DFT results

Formula	Space group	System	Theory	Remark	Result
Sn7TeBr12	R-3	-	r2SCAN+rVV10	-	tellurium electric field gradient (V_zz) 2.91 ×10²¹ V/m²; EFG asymmetry (Te) 0.00
GaCu2BS4	I-4	point defect S_B	r2SCAN with HSE06 band edges	-	(-3/-2) charge transition level above the VBM 2.13 eV; (-3/-2) charge transition level below the CBM 0.95 eV
N2H8VO8P2	P4bm	-	r2SCAN+U+rVV10	-	nitrogen 2p occupation number per atom 4.2; N 2p-band center vs. VBM (occupied states) -8.19 eV; hydrogen 1s occupation number per atom 0.5; H 1s-band center vs. VBM (occupied states) -8.37 eV; vanadium 3d occupation number per atom 3.0; V 3d-band center vs. VBM (occupied states) -3.40 eV
MgO	Fm-3m	(B_Mg–Ti_Mg) defect complex	HSE06	B_Mg–Ti_Mg can rearrange into a lower defect	(+2/+3) charge transition level above the VBM 3.04 eV; (+2/+3) charge transition level below the CBM 3.50 eV; (+1/+2) charge transition level above the VBM 4.89 eV; (+1/+2) charge transition level below the CBM 1.65 eV; (0/+1) charge transition level above the VBM 5.72 eV; (0/+1) charge transition level below the CBM 0.83 eV
tetragonal HfSrO3	-	point defect F_O, lattice site 8h, frac. coords 0.2 0.7 0, in the growth limit where the defect forms most readily	r2SCAN with HSE06 band edges	further charges may be stable; The perfect crystal gains by a distortion that a defect or a carrier set off in another calculation, so it is probably unstable at 0 K, and these numbers are for the undistorted form	E_form at the VBM (q = +1) -3.97 eV; E_form at the VBM (q = -1) 7.43 eV
Cu2GeTeSe2	Cmc21	-	PET-OMat-S (machine-learned potential)	-	polycrystalline shear modulus in the Voigt-Reuss-Hill approximation 22.77 GPa; E_VRH 60.07 GPa; maximum zone-centre vibrational frequency of the computational cell 245.8 cm⁻¹; Poisson's ratio (Voigt–Reuss–Hill average) 0.319; longitudinal sound velocity v_l (polycrystalline) 3.905 km/s; polycrystalline shear wave velocity 2.012 km/s
ErSeO3F	P21/c	-	r2SCAN	-	static relative permittivity 10.4
V4O5F7	P1	-	r2SCAN+U	-	antiferromagnetic ordering temperature 48 K; mean-field transition temperature T_MF 198 K; Θ_CW 118 K; width of the magnon spectrum 209 meV; maximum magnon velocity v_max 7.0 km/s; lowest spin-wave speed c_min 1.8 km/s